Simulation summary

Compound & Space group & System & Theory & Result \\
\hline
(101) Rh$_{2}$TiAl surface & I4/mmm & outermost layer a half-occupied layer of Ti, subsurface Rh & r²SCAN & outward shift δz of outer Ti atoms with respect to mid-slab -0.21 Å \\
(111) BaBi$_{2}$O$_{6}$ surface & Fddd & outermost layer O, subsurface O, Ba and O & r²SCAN & outward shift δz of outer O atoms with respect to mid-slab -0.78 Å \\
(101) tetragonal scheelite bismuth vanadate surface & - & outermost layer Bi, subsurface O & r²SCAN & outward shift δz of outer Bi atoms with respect to mid-slab -0.21 Å \\